{"formula": "ScSi2VO8", "sg": "I-4m2", "xc": "GGA-PBE", "volume of the unit cell (24 atoms) [Å³]": 243.2}
{"formula": "Y5Si3", "sg": "P63/mcm", "xc": "PBE+D3", "cell volume V [Å³]": 381.3, "number of formula units Z": 2, "volume per atom [Å³]": 23.83}